{"formula": "phosphorus trichloride", "sg": "No. 2", "xc": "rVV10", "unit cell volume [Å³]": 219.3, "number of formula units Z": 2}
{"formula": "LaRuNiP2", "sg": "I-4m2", "xc": "DFT (LDA)", "volume of the unit cell (Z = 2) [Å³]": 162.2}
{"formula": "CSe2", "sg": "P63/mmc", "xc": "rev-vdW-DF2", "unit cell volume (6 atoms) [Å³]": 97.31}
{"formula": "MgAg2Au", "sg": "No. 225", "xc": "DFT-r2SCAN", "cell volume V [Å³]": 279.4, "number of atoms in the cell": 16, "volume per atom [Å³]": 17.46}
{"formula": "Na4FeO3", "sg": "No. 9", "xc": "DFT-PBEsol", "unit cell volume (32 atoms) [Å³]": 474.2, "volume per atom [Å³]": 14.82}
{"formula": "Au2ZnSiS4", "sg": "No. 7", "xc": "PET-MAD-S 1.6 (machine-learned potential)", "conventional cell volume (16 atoms) [Å³]": 356.1, "volume per atom [Å³]": 22.25}
{"formula": "La2Ni4GeP3", "sg": "No. 99", "xc": "DFT-r2SCAN", "unit cell volume (Z = 1) [Å³]": 159.2, "volume per atom [Å³]": 15.92}
{"formula": "K3UV2Se6", "sg": "No. 12", "xc": "r²SCAN+rVV10", "volume of the conventional unit cell [Å³]": 607.4, "number of formula units Z": 2, "volume per atom [Å³]": 25.31}
{"formula": "chalcopyrite silver aluminum disulfide", "sg": "No. 122", "xc": "PET-OMAD-S+D3(BJ) (machine-learned potential)", "volume of the unit cell [Å³]": 321.1, "number of formula units Z": 4, "volume per atom [Å³]": 20.07}
{"formula": "Ag3Ir", "sg": "No. 187", "xc": "DFT-r2SCAN", "unit cell volume [Å³]": 64.92, "number of formula units Z": 1}
{"formula": "LiBSe2", "sg": "No. 122", "xc": "r²SCAN+rVV10", "unit cell volume (Z = 4) [Å³]": 281.0}
{"formula": "CoBeB", "sg": "No. 62", "xc": "DFT-r2SCAN", "cell volume V (Z = 4) [Å³]": 97.68, "volume per atom [Å³]": 8.140}
{"formula": "V5Ru4Ni", "sg": "P4/mmm", "xc": "PET-OMat-S (machine-learned potential)", "unit cell volume (10 atoms) [Å³]": 132.9}
{"formula": "InGaSeTe", "sg": "No. 160", "xc": "PET-OMat-S+D3(BJ) (machine-learned potential)", "unit-cell volume (hexagonal axes) [Å³]": 352.6, "number of formula units Z": 3, "volume per atom [Å³]": 29.38}
{"formula": "HfZr2GeO8", "sg": "No. 115", "xc": "DFT-PBE", "volume of the unit cell [Å³]": 135.1, "number of formula units Z": 1}
{"formula": "BaAg4La", "sg": "No. 216", "xc": "LAK", "conventional cell volume [Å³]": 657.5, "number of formula units Z": 4}
{"formula": "LiTl5Ag4S10", "sg": "Pc", "xc": "r²SCAN+rVV10", "volume of the unit cell (80 atoms) [Å³]": 1994, "volume per atom [Å³]": 24.93}
{"formula": "LaTcPO", "sg": "P4/nmm", "xc": "DFT-r2SCAN", "volume of the unit cell (Z = 2) [Å³]": 142.6}
{"formula": "Cs2HgMnCl6", "sg": "No. 225", "xc": "r²SCAN+U+rVV10", "unit cell volume [Å³]": 1111, "number of formula units Z": 4}
{"formula": "Sr2CdPtO6", "sg": "No. 14", "xc": "DFT-r2SCAN", "unit cell volume (Z = 2) [Å³]": 272.4}
{"formula": "HfSn2SSe5", "sg": "No. 156", "xc": "r²SCAN+rVV10", "volume of the conventional unit cell (Z = 1) [Å³]": 230.0, "volume per atom [Å³]": 25.55}
{"formula": "rock-salt tin arsenide", "sg": "No. 225", "xc": "PBE+D3(BJ)", "volume of the unit cell (Z = 4) [Å³]": 187.2}
{"formula": "CoPt", "sg": "No. 164", "xc": "LAK", "cell volume V (Z = 2) [Å³]": 56.81}
{"formula": "Ti2WNbSi4", "sg": "Pmm2", "xc": "DFT-r2SCAN", "unit cell volume (8 atoms) [Å³]": 119.8, "volume per atom [Å³]": 14.97}
{"formula": "niobium mononitride", "sg": "No. 109", "xc": "DFT-r2SCAN", "volume of the conventional unit cell (8 atoms) [Å³]": 88.75, "volume per atom [Å³]": 11.09}
{"formula": "SnC2N2Te2", "sg": "No. 2", "xc": "r²SCAN+rVV10", "unit cell volume [Å³]": 337.2, "number of atoms in the cell": 14}
{"formula": "TaNbP2", "sg": "C2", "xc": "DFT-r2SCAN", "unit cell volume [Å³]": 380.2, "number of formula units Z": 6}
{"formula": "KNiF5", "sg": "No. 19", "xc": "DFT-r2SCAN", "unit cell volume (Z = 4) [Å³]": 370.7, "volume per atom [Å³]": 13.24}
{"formula": "Mg5PbSSe5", "sg": "No. 146", "xc": "DFT-r2SCAN", "volume of the conventional unit cell (hexagonal axes) [Å³]": 980.6, "number of formula units Z": 3}
{"formula": "dicobalt boride", "sg": "No. 139", "xc": "r²SCAN+rVV10", "volume of the unit cell [Å³]": 55.62, "number of formula units Z": 2}
{"formula": "TlAcBi2O6", "sg": "R3", "xc": "DFT-r2SCAN", "unit-cell volume (hexagonal axes) [Å³]": 502.5, "number of formula units Z": 3}
{"formula": "rutile (titania)", "xc": "r²SCAN+D3", "volume of the unit cell [Å³]": 61.92, "number of formula units Z": 2}